Computed values

HSE predicts that CaCo2Ge2 (I4/mmm, tetragonal) has a volume of the unit cell of 158.5 Å³ and a number of formula units Z of 2. r²SCAN gives AlBiO6Ru (P42nm, tetragonal) a volume of the unit cell of 200.2 Å³, a number of atoms in the cell of 18 and a volume per atom of 11.12 Å³. GGA-PBEsol predicts that AuBaGaSr (R3m, rhombohedral) has a unit-cell volume (hexagonal axes, 12 atoms) of 435.0 Å³. r²SCAN predicts that Ba2Li3NiSi2 (P3m1, trigonal) has a unit cell volume of 180.4 Å³ and a number of formula units Z of 1. r²SCAN predicts that Fe2TcTl (I4/mmm, tetragonal) has a volume of the conventional unit cell (Z = 4) of 248.8 Å³. GGA-PBEsol predicts that Ta2WMn (P4/mmm) has a conventional cell volume (Z = 1) of 61.28 Å³. PET-MAD-S 1.6 (machine-learned potential) gives Cd3Mg3S3Se2Te (P31m, trigonal) a conventional cell volume of 321.3 Å³ and a number of atoms in the cell of 12. SevenNet-0 (machine-learned potential) predicts that marcasite ferrous disulfide (Pnnm, orthorhombic) has a unit cell volume of 81.36 Å³ and a number of atoms in the cell of 6. MACE-MPA-0 (machine-learned potential) gives Rb6ClBr5 (C2/m) a unit-cell volume (24 atoms) of 863.6 Å³. BEEF-vdW gives CSe2TaV (P3m1, trigonal) a cell volume V of 85.71 Å³, a number of atoms in the cell of 5 and a volume per atom of 17.14 Å³. r2SCAN+rVV10 predicts that HfHSeI (R3m) has a volume of the conventional unit cell (hexagonal axes) of 246.1 Å³, a number of atoms in the cell of 12 and a volume per atom of 20.51 Å³. r2SCAN+rVV10 predicts that CuTiZn2 (P4/mmm, tetragonal) has a volume of the unit cell of 56.20 Å³ and a number of formula units Z of 1. GGA-PBEsol gives LiSbTe2 (R-3m, rhombohedral) a unit cell volume (hexagonal axes) of 328.2 Å³, a number of formula units Z of 3 and a volume per atom of 27.35 Å³. MACE-MPA-0 (machine-learned potential) gives IrLaRh (Imma, orthorhombic) a volume of the conventional unit cell (Z = 4) of 231.7 Å³. GGA-PBE gives Al2HfMgO6 (Imm2, orthorhombic) a cell volume (20 atoms) of 196.3 Å³. r²SCAN predicts that GeIr2Pd (I4/mcm, tetragonal) has a cell volume (Z = 4) of 231.7 Å³. r2SCAN+rVV10 predicts that RbAuS (C2/c) has a volume of the conventional unit cell (24 atoms) of 807.6 Å³. SCAN predicts that B4N3P (P-43m, cubic) has a conventional cell volume (8 atoms) of 58.40 Å³. GGA-PBE predicts that GaAlNAs (Pmm2) has a volume of the conventional unit cell of 66.30 Å³, a number of atoms in the cell of 4 and a volume per atom of 16.58 Å³. GGA-PBEsol gives Co3Cu (Immm) a unit cell volume of 85.18 Å³ and a number of atoms in the cell of 8. MACE-MPA-0 (machine-learned potential) gives O6PbSr2Ti (P4/mmm, tetragonal) a unit cell volume of 140.0 Å³, a number of atoms in the cell of 10 and a volume per atom of 14.00 Å³. GGA-PBEsol gives Sr2Ag2MgO2Se2 (I4/mmm) a cell volume V (Z = 2) of 321.8 Å³. PET-OMat-S (machine-learned potential) predicts that AuPd4 (I4/mmm, tetragonal) has a volume of the unit cell of 158.2 Å³ and a number of formula units Z of 2. GGA-PBEsol gives AgRhSiY (Cmcm, orthorhombic) a volume of the conventional unit cell of 295.4 Å³, a number of atoms in the cell of 16 and a volume per atom of 18.46 Å³.